We ran r2SCAN+rVV10 with HSE06 band edges on a S_F center in Ag1 C6 F5 (Cmcm) (at (x, y, z) = (0.24, 0.4, 0.25), Wyckoff 8g) and found that its (+1/0) defect level below the bottom of the conduction band is 3.91 eV, its (0/−1) defect level above the top of the valence band is 1.74 eV and its (0/−1) defect level below the bottom of the conduction band is 2.26 eV. When a neutral Sr_Nb center in Co1 Nb1 O6 Sr2 (Fm-3m) (40-atom host supercell, chemical potentials taken from the elemental phases) is calculated with r2SCAN (remark: doubtful), the formation energy is 8.11 eV. We ran r2SCAN on Cu8P (I4/mmm) and found that its bulk modulus K is 158 GPa. When Sc4 Se2 Si1 Te1 (P2/m) is calculated with r2SCAN, the ε′(633 nm) is 4.2 and the imaginary part of the dielectric function at 633 nm is 11. When Ru6 Sb1 Zr5 (Immm) is calculated with r2SCAN, the C11 is 305 GPa, the C12 is 138 GPa, the C13 is 148 GPa, the C22 is 310 GPa, the C23 is 137 GPa and the C33 is 300 GPa. We ran r2SCAN+rVV10 with HSE06 band edges on a vanadium atom occupying a cadmium lattice site in Cd2 Se1 Te1 (I-42d) (at the defect's most favorable μ limit) and found that its energy of formation for net charge +3 with the electron chemical potential at the VBM is 1.14 eV, its energy of formation for net charge +2 with the electron chemical potential at the VBM is 0.58 eV, its energy of formation for net charge +1 with the electron chemical potential at the VBM is 0.26 eV, its energy of formation for net charge 0 with the electron chemical potential at the VBM is 1.32 eV and its energy of formation for net charge -1 with the electron chemical potential at the VBM is 3.74 eV. We ran HSE06 on Al5 Co1 Ni4 (P3m1) (under an applied pressure of 2 GPa) and found that its computed bandgap is 0.00 eV. We ran r2SCAN+rVV10 on Cl10 O1 Re2 Tl3 (I4/mmm) and found that its magnitude of the O quadrupole coupling constant is 2.28 MHz and its highest pure quadrupole resonance frequency of oxygen is 0.680 MHz. We ran r2SCAN on Hf2TcRu (Fm-3m) and found that its interband part of Im ε(ω) at a photon energy of 3 eV is 21 and its interband part of Im ε(ω) at a photon energy of 5 eV is 14. We ran r2SCAN on Al5 As3 Se3 (Pmm2) and found that its C44 is 33.4 GPa, its C55 is 42.5 GPa and its C66 is 15.1 GPa. We ran r2SCAN on Ge1 Na2 O6 Te1 (P-31c) and found that its centre of the most intense infrared absorption band is 522 cm^-1, its IR intensity of the most intense mode is 2146 km/mol, its sum of IR intensities is 5058 km/mol and its max. polar LO freq. is 728 cm^-1. We ran WC on Au1 Co2 Sc4 (R-3m) (remark: doubtful: it includes the strain energy of another functional's geometry) and found that its E_f is -0.39 eV/atom.